DFT results

crystal, space group, functional, remark, magnetic moment [μB per formula unit]
FeNiTi2, "Fm-3m, no. 225", r2SCAN, -, 1.07
As4Ba2La2Ni, "P21/m, no. 11", r2SCAN, -, 0.00
CdCu2S2Se2V, "Fmm2, no. 42", PBEsol+SOC, another spin order may be lower, 1.00
CeFe10Mo2, "Immm, no. 71", r2SCAN, -, 22.64
Pm3Ta2N6, I4/mmm, r2SCAN, 4f moments left out, 0.00
NSe4SrV3, "Pmma, no. 51", r2SCAN, -, 0.00
Ir3MgNp2, "P63/mmc, no. 194", r2SCAN, -, 0.00
In5Mn2Zr4, "P2/m, no. 10", r2SCAN, -, 4.83
Cr3Si, Pm-3n, vdW-DF2, -, 0.00
As2FeO6, "P-31m, no. 162", HSE06, -, 0.00
HoFe3Ge2, Pnma, r2SCAN, 4f moments left out, 7.69
K2GeSiSe4, I-42m, r²SCAN+rVV10, -, 0.00